malayaite (CaSnSiO₅); HSE06+D3 (remark: of the electrons alone, at long wavelengths); refractive index: 1.76; birefringence: 0.0451 [expt.: refractive index = 1.784 (malayaite, at 589 nm, single value given for biaxial mineral)]